crystal, space group, theory, result
Nb2CIn MAX phase, P63/mmc, PBE, cell volume (Z = 2) 127.3 Å³
Al4Ag, #166, OFR2, "cell volume (hexagonal axes, 15 atoms) 240.5 Å³; volume per atom 16.03 Å³"
In3Ga2P2As3, Cm, r2SCAN, cell volume 502.0 Å³; number of formula units Z 2
Hg2SeS, #115, PET-OMat-S (machine-learned potential), cell volume 115.5 Å³; number of formula units Z 1; volume per atom 28.87 Å³
Hf2CSi, #166, PBE, cell volume (hexagonal axes) 187.5 Å³; number of formula units Z 3
KMoOsO6, P312, r2SCAN, cell volume (Z = 1) 139.0 Å³
ordered Ba0.5Sr0.5Si2, #20, r2SCAN, cell volume (24 atoms) 585.8 Å³
Ag2BiAsTe4, P2/m, r2SCAN+rVV10, cell volume (Z = 1) 217.6 Å³
BeCN2, #119, r2SCAN, cell volume 75.60 Å³; number of formula units Z 2
ZrW14Mo, Cmmm, r2SCAN, cell volume (Z = 2) 516.8 Å³
MnOBr, #59, BEEF-vdW, cell volume (6 atoms) 117.1 Å³
Ru2La2Ca3, #12, r2SCAN, cell volume 421.3 Å³; number of formula units Z 2
V4Mo3W, Fmmm, HSE06, cell volume 456.4 Å³; number of formula units Z 4
SnTe, #221, HSEsol, cell volume (Z = 1) 54.14 Å³
MoW3S4O4, #6, r2SCAN+D3(BJ), cell volume 175.7 Å³; number of atoms in the cell 12
BaAg4As2, R-3m, AM05, "cell volume (hexagonal axes, 21 atoms) 451.6 Å³"
NbK2CsO4, #121, r2SCAN, cell volume (Z = 2) 344.2 Å³; volume per atom 21.51 Å³
Cs3CaNp2O9, P3m1, r2SCAN+U, cell volume 256.5 Å³; number of atoms in the cell 15
Ga2V2Ti4Ge4C3, #36, r2SCAN, cell volume (60 atoms) 834.6 Å³; volume per atom 13.91 Å³
LiI, P63mc, PBE+SOC, cell volume 138.1 Å³; number of formula units Z 2; volume per atom 34.54 Å³
Sr4As3, #220, r2SCAN+rVV10, cell volume (Z = 4) 834.1 Å³
Au, Fm-3m, PBEsol, cell volume (4 atoms) 67.97 Å³
Li6P2Te3Se5, #1, PBEsol, cell volume 393.7 Å³; number of atoms in the cell 16
La3Au3Sb2AsH3, R3, HSE06, cell volume (hexagonal axes) 725.0 Å³; number of atoms in the cell 36